Calculated properties

Calculations on Ag4SnSiS2Te4 (Cm) with PET-OMAD-S (machine-learned potential) yield a conventional cell volume of 657.0 Å³ and a number of formula units Z of 2.